Computed values

Crystal, Space group, Case, Functional, Remark, Result
lithium niobite, "P63/mmc, No. 194", self-localized hole, r²SCAN, no self-trapped carrier was found, trapping energy E_trap 0.00 eV
Al6FeSi2, "P-62m, No. 189", -, r²SCAN, -, elastic shear modulus 64.0 GPa; modulus of elasticity in tension 159 GPa; lateral contraction ratio ν 0.24; mass density 3.33 g/cc; bulk modulus of elasticity 101 GPa; universal anisotropic index 0.06
interface between a-Y0.6Ge0.4O1.7 and 4H-SiC, -, -, r²SCAN, a learned potential made the glass, dielectric film density 4.705 g/cc; insulator ε_∞ 3.373
AgZr2Sc, "Cm, No. 8", -, r²SCAN, -, mean Bader basin volume V_Bader of Sc 13.6 Å³; mean Bader basin volume V_Bader of Zr 23.4 Å³; mean Bader basin volume V_Bader of Ag 26.3 Å³